Simulation summary

Within r²SCAN, CoZr6N4 (cobalt zirconium nitride) in Cmcm is found to have a total magnetic moment of 0.00 μB/formula unit.
MnSi in F-43m was studied in LDA (remark: another spin order may be lower), where its total magnetic moment equals 2.22 μB/formula unit.
Within r2SCAN+SOC, Os4FeGa5 in P4/mmm (remark: another spin order may be lower) is found to have a total magnetic moment of 2.15 μB/formula unit.
Within r²SCAN, MgRh2Sn2 in P-3m1 is found to have a total magnetic moment of 0.00 μB/formula unit.
O7 Sb1 Sc3 in R-3 was studied in r²SCAN, where its total magnetic moment equals 0.00 μB/formula unit.
Fe1 Li3 O8 P2 in C2/m was studied in r2SCAN+U, where its total magnetic moment equals 0.00 μB/formula unit.
CH5B5 in P-1 was studied in r2SCAN+rVV10, where its total magnetic moment equals 0.00 μB/formula unit.
LaZr3N4 (lanthanum zirconium nitride) in Pm-3m was studied in r²SCAN, where its total magnetic moment equals 0.00 μB/formula unit.